Computed values

1. tetragonal NaLaThRuAsO₂Te (P4/nmm): r²SCAN density 7.51 g/cm³, energy above competing phases 92 meV/atom, cohesive energy 5.74 eV/atom, states at Fermi level 0.24 per eV per atom
2. K2NiF4-type Ba₂ZrO₄: r²SCAN density 5.97 g/cm³, energy above competing phases -10 meV/atom
3. Sn2S3 (P-3m1): rev-vdW-DF2 density 4.73 g/cm³, energy above competing phases 51 meV/atom, states at Fermi level 0.26 per eV per atom [expt.: Sn2S3 (ottemannite, Pnma): density 4.87 g/cm³ (synthetic)]
4. orthorhombic CsSr₂Ir₂Si₇ (Cmcm): r²SCAN density 5.82 g/cm³, energy above competing phases 58 meV/atom, cohesive energy 4.77 eV/atom, states at Fermi level 0.31 per eV per atom
5. (HfO₂)₀.₇₇₅(Y₂O₃)₀.₀₉₆(SiO₂)₀.₁₀₁(Al₂O₃)₀.₀₂₈ glass: r2SCAN+rVV10 (remark: a learned potential made the glass) density 8.031 g/cm³, Young's modulus 148.927 GPa, mean coordination of the cations 6.215, mean bond length 2.110 Å, formation energy -3.670 eV/atom
6. triclinic Ba₅In₃HfTa₃O₁₈ (P1): r²SCAN density 7.95 g/cm³, cohesive energy 6.29 eV/atom
7. (HfO₂)₀.₇₁₈(La₂O₃)₀.₂₈₂ glass: r2SCAN+rVV10 (remark: a learned potential made the glass) density 7.923 g/cm³, Young's modulus 104.580 GPa, mean coordination of the cations 6.578, mean bond length 2.294 Å, formation energy -3.761 eV/atom
8. tetragonal Be₂SnSiP₄ (I4̄): r2SCAN+rVV10 density 3.31 g/cm³, energy above competing phases 15 meV/atom, cohesive energy 4.14 eV/atom
9. monoclinic Sr₇Mg₁₆CuP₁₆ (Cm): r2SCANh density 2.83 g/cm³, energy above competing phases 60 meV/atom
10. As4SO3 (P1): rVV10 density 4.102 g/cm³, mean distance to the nearest neighbour 1.939 Å, lattice constant a 5.203 Å, lattice constant b 5.204 Å, lattice constant c 6.204 Å, mean distance from S to its 2 nearest neighbours 2.320 Å
11. orthorhombic ZnAlAsSe (Pmn2₁): r²SCAN density 4.49 g/cm³, energy above competing phases 2 meV/atom, cohesive energy 3.35 eV/atom
12. beta-AgGaO₂: r²SCAN density 6.39 g/cm³, energy above competing phases 89 meV/atom, cohesive energy 4.18 eV/atom
13. trigonal Ca₁₇PbGa₁₈Se₁₈S₂₇ (P3m1): vdW-DF-cx density 3.78 g/cm³, energy above competing phases 41 meV/atom
14. amorphous Co61Fe20Ta12Cu7: r²SCAN (remark: a learned potential made the glass) density 10.105 g/cm³, mean coordination 12.5, mean bond length 2.574 Å, formation energy 0.091 eV/atom
15. rhombohedral Rh₂SbTe₆ (R3̄): r2SCAN+rVV10 density 7.67 g/cm³, energy above competing phases 31 meV/atom, cohesive energy 3.61 eV/atom, states at Fermi level 0.30 per eV per atom
16. monoclinic AgHfGe₂O₇ (C2): r²SCAN density 6.22 g/cm³